First-principles data

hexagonal germanium oxide by rigid-ion Morse (force field) => unit cell volume 149.6 Å³, number of atoms in the cell 9, volume per atom 16.62 Å³
tetragonal RuPtAl2 [P4/mmm, no. 123] by optB88-vdW => unit cell volume 55.71 Å³, number of atoms in the cell 4
orthorhombic BaSiN2 [Pnma, no. 62] by DFT (r2SCAN) => unit cell volume 235.8 Å³, number of formula units Z 4
orthorhombic Ta2MoSi6 [C222, no. 21] by PET-OMAD-S (machine-learned potential) => unit cell volume 251.3 Å³, number of atoms in the cell 18
tetragonal Zr2Cu2Si2AsP [P4mm, no. 99] by DFT (r2SCAN) => unit cell volume 125.6 Å³, number of formula units Z 1, volume per atom 15.70 Å³
monoclinic NaMnMoN3 [Cc, no. 9] by DFT (r2SCAN) => unit cell volume 336.2 Å³, number of atoms in the cell 24
tetragonal Cs2HgGeBr6 [P4/mmm, no. 123] by SevenNet-l3i5 (machine-learned potential) => unit cell volume (Z = 2) 724.9 Å³
hexagonal Hf3Si3N8 [P-6, no. 174] by DFT-PBEsol => unit cell volume 187.2 Å³, number of atoms in the cell 14